First-principles data

Na6TlSb4 (space group C2/c) was studied in r2SCAN+rVV10, where its formation energy equals -0.39 eV per atom. hexagonal ScNiIn (space group P-62m, No. 189) was studied in DFT-LDA, where its formation energy equals -0.55 eV per atom. Within HSE06 hybrid DFT, tetragonal Li3RhO4 (space group I4/mmm, No. 139) (remark: doubtful: it includes the strain energy of another functional's geometry) is found to have a formation energy of -1.09 eV per atom. tetragonal KNa2VSe4 (space group I-42m, No. 121) was studied in r2SCAN meta-GGA, where its formation energy equals -1.12 eV per atom. monoclinic BaMnFeF7 (space group Cc, No. 9) was studied in r2SCAN+U, where its formation energy equals -3.23 eV per atom. Within MS-B86bl, tetragonal ZrMo2N (space group P4/nmm, No. 129) is found to have a formation energy of -0.80 eV per atom. tetragonal HgZn4BeTe6 (space group P-421m, No. 113) was studied in r2SCAN+rVV10, where its formation energy equals -0.45 eV per atom. NaBa3OsO6 (space group R-3c) was studied in r2SCAN meta-GGA, where its formation energy equals -2.37 eV per atom.